DFT results

SrCuZn(PO4)2 (space group P-1); hybrid DFT (HSE06); theoretical band gap Eg: 4.2 eV
CdHgSeTe (space group R3m), +1% biaxial strain in the (0001) plane; Stillinger-Weber (force field); E(ε) − E(0): 1.607 meV per atom; average in-plane stress (tensile positive): 0.829 GPa
8H hexagonal perovskite LiBa4Ta3O12; r2SCANh; ΔEf: -3.3 eV per atom
AgC2O2 (space group No. 14), free carriers (electrons); r2SCAN + spin-orbit coupling; Seebeck coefficient S at T = 300 K and doping concentration 1e+18 cm⁻³: -426 μV K⁻¹; Seebeck coefficient S at T = 300 K and doping concentration 1e+19 cm⁻³: -234 μV K⁻¹; Seebeck coefficient S at T = 300 K and doping concentration 1e+20 cm⁻³: -80 μV K⁻¹
CaZrP2O8 (space group No. 12); HSE06+BSE; lowest direct exciton binding energy: 1.055 eV; optical gap (lowest bright exciton): 4.772 eV; n_BSE(589 nm): 1.798
Tl on SiGe(110); r2SCAN with HSE06 band edges; Schottky barrier Φn: 0.797 eV; Schottky barrier Φp: 0.237 eV
InGeTe3 (space group No. 162); AMSET without the carriers' screening of phonons (r2SCAN's bands fitted to HSE06's, with spin-orbit coupling); μh (AMSET, 600 K): 60 cm2/V·s; maximum p-type power factor at 600 K from AMSET: 16.1 μW/(cm K²); p-type Seebeck coefficient S (10¹⁹ cm⁻³, 600 K, AMSET): 302 μV K⁻¹; dimensionless figure of merit at 600 K, optimized over hole concentration, for an assumed phonon thermal conductivity: 0.50; hole drift mobility along the second-best axis at T = 600 K from AMSET: 82 cm2/V·s; 1/τ_POP (holes, pure crystal, 600 K): 75.1 per ps
K3U3GeS8 (space group R-3m); r2SCAN+rVV10; intraband plasma frequency: 1.31 eV; Fermi velocity vF (rms): 2.65 ×10⁵ m/s; bulk resistivity × electron mean free path: 78.8 ×10⁻¹⁶ Ω m²; ωp,min: 0.08 eV; maximum Drude plasma frequency: 1.60 eV; ρλ product along the best axis: 52.6 ×10⁻¹⁶ Ω m²
Sr3Cr2HfO9 (space group No. 5); r2SCAN+U; linear pressure coefficient of Eg: -0.5 meV/GPa; theoretical V(dE_g/dV): 0.08 eV; theoretical derivative of the smallest direct gap with respect to ln V: 0.03 eV; volume dependence of the magnetic moment, ∂ln m/∂ln V: 0.50; bulk modulus B: 178 GPa
Pd2CuGa (space group No. 123); DFT (r2SCAN); lowest optical-branch frequency at the BZ center (negative for an imaginary mode): 111.3 cm⁻¹
NaMn3(CO3)4 (space group No. 155); r2SCAN+U; magnetization: 0.76 T; electron spin polarisation at εF: 100 %
Li4ZrTiO6 (space group C2); mBJ; electron band mass: 1.44 m0